Calculated properties

## B₄As₃P (P6₃mc, no. 186)
MS1 results
cell volume (16 atoms): 211.2 Å³

## Sc3Bi2Te (C2/m)
r2SCAN+rVV10 results
cell volume (Z = 4): 631.2 Å³

## NbWSe3S (Cm)
PBE+D3(BJ) results
cell volume: 471.7 Å³
number of formula units Z: 4
volume per atom: 19.65 Å³

## intermetallic Nb₆PtSn (Pm3̄, no. 200)
r²SCAN results
cell volume: 143.4 Å³
number of atoms in the cell: 8

## zinc selenide (ZnSe) (P4₂/mnm, no. 136)
r²SCAN results
cell volume: 191.3 Å³
number of formula units Z: 4

## MgZn7S7Se (P3m1)
Hartree-Fock results
cell volume: 359.2 Å³
number of formula units Z: 1
volume per atom: 22.45 Å³

## ferroelectric LiTaO3 (R3c)
HSE06 results
cell volume (hexagonal axes): 315.4 Å³
number of atoms in the cell: 30

## yttrium lutetium oxide Y₃Lu₅O₄ (C2, no. 5)
SevenNet-0 (machine-learned potential) results
cell volume: 459.0 Å³
number of atoms in the cell: 24

## Au2AgCu2Ga2 (C2/m)
PET-OMAD-S (machine-learned potential) results
cell volume: 207.7 Å³
number of atoms in the cell: 14

## LiNO3 (R-3c)
LDA results
cell volume (hexagonal axes): 261.3 Å³
number of formula units Z: 6

## hafnium tin platinum telluride Hf₂SnPtTe₈ (P3m1, no. 156)
r2SCAN+rVV10 results
cell volume (Z = 1): 358.4 Å³

## V3Al7 (C2/m)
r²SCAN results
cell volume: 291.6 Å³
number of formula units Z: 2